{"formula": "ScIn8", "sg": "I4/mmm", "xc": "r²SCAN", "unit-cell volume [Å³]": 446.2, "number of atoms in the cell": 18}
{"formula": "MnCoO2", "sg": "#122", "xc": "r²SCAN+U", "unit cell volume (Z = 4) [Å³]": 200.5}